Calculated properties

R-3m Sb(0001) on F-43m GaP(110) was studied in r²SCAN+rVV10 with HSE06 band edges (remark: this method failed a lab check: a barrier's change between two metals on one substrate), where its Schottky barrier Φn equals 1.25 eV and its Schottky barrier Φp equals 0.964 eV.
Within r²SCAN with HSE06 band edges, NiSi2 on a Si(110) substrate, with segregated Ba (remark: this method failed its lab check) is found to have a Schottky barrier Φn of 0.47 eV and a Schottky barrier Φp of 0.65 eV.
Within r²SCAN+rVV10 with HSE06 band edges, a Nb(110) contact to HfS2 monolayer (remark: the sheet didn't stay whole; this method failed a lab check: a barrier's change between two contacts, against spectra) is found to have a Schottky barrier Φn of 0.492 eV and a Schottky barrier Φp of 1.56 eV.
RuGa on an AlGaN2(0001) substrate was studied in r²SCAN with HSE06 band edges (remark: this method failed its lab check), where its Schottky barrier Φn equals 1.86 eV and its Schottky barrier Φp equals 2.33 eV.
Ag3Sb on a CdS(0001) substrate was studied in r²SCAN with HSE06 band edges (remark: this method failed its lab check), where its Schottky barrier Φn equals 0.44 eV and its Schottky barrier Φp equals 1.72 eV.
Im-3m Nb(110) on P21/c LaTaO4(100) was studied in r²SCAN+rVV10 with HSE06 band edges (remark: this method failed a lab check: a barrier's change between two metals on one substrate), where its Schottky barrier Φn equals 0.28 eV and its Schottky barrier Φp equals 4.72 eV.
TiSi2(010) [Cmcm] on SiO2(001) [P4_12_12] was studied in r²SCAN+rVV10 with HSE06 band edges (remark: this method failed a lab check: a barrier's change between two metals on one substrate), where its Schottky barrier Φn equals 2.65 eV and its Schottky barrier Φp equals 4.91 eV.
Within r2SCAN meta-GGA, Ga in place of Si at the interface of C49-TiSi2(131) on Si(111) (1.3×10¹⁴ per cm²) (remark: an idealized interface; this method failed its lab check) is found to have an electron Schottky barrier height of 0.67 eV and a barrier height for hole injection from the contact of 0.11 eV.
Within r²SCAN+rVV10 with HSE06 band edges, tetragonal Ta4N5(001) on cubic RuSi(100) (remark: this method failed a lab check: a barrier's change between two metals on one substrate) is found to have a Schottky barrier Φn of 0.44 eV and a Schottky barrier Φp of 0.26 eV.
Within r²SCAN+rVV10 with HSE06 band edges, rhombohedral As(0001) on cubic GaAs(110) (remark: this method failed a lab check: a barrier's change between two metals on one substrate) is found to have a Schottky barrier Φn of 0.61 eV and a Schottky barrier Φp of 0.70 eV.
PdAs2 on an AlN(000-1) substrate was studied in r²SCAN with HSE06 band edges (remark: this method failed its lab check), where its Schottky barrier Φn equals 2.91 eV and its Schottky barrier Φp equals 2.70 eV.
Within r²SCAN+rVV10 with HSE06 band edges, Pm-3m AuZn(110) on Cmcm YBO3(100) (remark: this method failed a lab check: a barrier's change between two metals on one substrate) is found to have a Schottky barrier Φn of 3.27 eV and a Schottky barrier Φp of 3.84 eV.
Within r²SCAN+rVV10 with HSE06 band edges, TaN(10-10) [P-6m2] on cubic CdS(100) (remark: this method failed a lab check: a barrier's change between two metals on one substrate) is found to have a Schottky barrier Φn of 1.27 eV and a Schottky barrier Φp of 0.84 eV.
Within r²SCAN+rVV10 with HSE06 band edges, cubic Ir(100) on zinc-blende ZnTe(100) (remark: this method failed a lab check: a barrier's change between two metals on one substrate) is found to have a Schottky barrier Φn of 1.88 eV and a Schottky barrier Φp of 0.15 eV.
an Al(100) contact to MoSi2N4 monolayer was studied in r²SCAN+rVV10 with HSE06 band edges (remark: this method failed a lab check: a barrier's change between two contacts, against spectra), where its Schottky barrier Φn equals 0.684 eV and its Schottky barrier Φp equals 1.693 eV.
Within r²SCAN+rVV10 with HSE06 band edges, cubic LiZn(111) on tetragonal PbTiO3(100) (remark: this method failed a lab check: a barrier's change between two metals on one substrate) is found to have a Schottky barrier Φn of 0.28 eV and a Schottky barrier Φp of 2.58 eV.
Within r²SCAN+rVV10 with HSE06 band edges, fcc Ag(111) on orthorhombic Na2PtO2(001) (remark: this method failed a lab check: a barrier's change between two metals on one substrate) is found to have a Schottky barrier Φn of 2.33 eV and a Schottky barrier Φp of 0.862 eV.
hexagonal PtSn(10-10) on cubic ZnS(100) was studied in r²SCAN+rVV10 with HSE06 band edges (remark: this method failed a lab check: a barrier's change between two metals on one substrate), where its Schottky barrier Φn equals 1.68 eV and its Schottky barrier Φp equals 1.73 eV.
tetragonal MnAl(001) on trigonal Nd2O2Se(01-11) was studied in r²SCAN+rVV10 with HSE06 band edges (remark: this method failed a lab check: a barrier's change between two metals on one substrate; 4f levels left out), where its Schottky barrier Φn equals 0.587 eV and its Schottky barrier Φp equals 2.40 eV.
1T'-MoTe2(001) on orthorhombic ZnGeN2(100) was studied in r²SCAN+rVV10 with HSE06 band edges (remark: this method failed a lab check: a barrier's change between two metals on one substrate), where its Schottky barrier Φn equals 1.57 eV and its Schottky barrier Φp equals 1.69 eV.
Within r²SCAN with hybrid band edges, the amorphous BaZrO3–4H-SiC interface (remark: a learned potential made the glass; this method failed a lab check: barrier for electrons) is found to have an electron barrier height of 0.273 eV.
Within r²SCAN with HSE06 band edges, VRh on a 6H-SiC(0001) substrate (remark: this method failed its lab check) is found to have a Schottky barrier Φn of 1.19 eV and a Schottky barrier Φp of 1.72 eV.
Within r²SCAN+rVV10 with HSE06 band edges, Pnma Ru2Si(100) on I41/amd In2S3(001) (remark: this method failed a lab check: a barrier's change between two metals on one substrate) is found to have a Schottky barrier Φn of 0.22 eV and a Schottky barrier Φp of 1.71 eV.
the amorphous Ta0.8Zr0.2O2.4–Ga2AsP interface was studied in r²SCAN with hybrid band edges (remark: a learned potential made the glass; this method failed its lab check), where its electron barrier height equals 0.809 eV and its hole barrier height equals 2.939 eV.
Within r²SCAN+rVV10 with HSE06 band edges, an Os(0001) coating on YF3(111) is found to have a Schottky barrier Φn of 4.36 eV.
Within r²SCAN+rVV10 with HSE06 band edges, P21/m ZrTe3(001) on P-3m1 Nd2O2Se(01-11) (remark: this method failed a lab check: a barrier's change between two metals on one substrate; 4f levels left out) is found to have a Schottky barrier Φn of 2.82 eV and a Schottky barrier Φp of 0.16 eV.
ZrGa on CdZnTe2(110) was studied in r²SCAN with HSE06 band edges (remark: this method failed its lab check), where its Schottky barrier Φn equals 0.39 eV and its Schottky barrier Φp equals 1.09 eV.
rhombohedral PdCoO2(0001) on fluorite CaF2(111) was studied in r²SCAN+rVV10 with HSE06 band edges (remark: this method failed a lab check: a barrier's change between two metals on one substrate), where its Schottky barrier Φn equals 3.12 eV and its Schottky barrier Φp equals 6.37 eV.
Within r²SCAN+rVV10 with HSE06 band edges, hexagonal Nb4AlC3(0001) on monoclinic AlGa3N4(010) [wurtzite (11-20)] (remark: this method failed a lab check: a barrier's change between two metals on one substrate) is found to have a Schottky barrier Φn of 1.07 eV and a Schottky barrier Φp of 2.66 eV.
Within r²SCAN+rVV10 with HSE06 band edges, hexagonal ScB2(10-11) on hexagonal MoTe2(0001) (remark: this method failed a lab check: a barrier's change between two metals on one substrate) is found to have a Schottky barrier Φn of 0.312 eV and a Schottky barrier Φp of 0.896 eV.
ScGa on an AlN(000-1) substrate was studied in r²SCAN with HSE06 band edges (remark: this method failed its lab check), where its Schottky barrier Φn equals 2.00 eV and its Schottky barrier Φp equals 3.61 eV.
Within r²SCAN+rVV10 with HSE06 band edges, monoclinic NbTe2(10-1) on cubic CdSe(110) (remark: this method failed a lab check: a barrier's change between two metals on one substrate) is found to have a Schottky barrier Φn of 0.240 eV and a Schottky barrier Φp of 1.15 eV.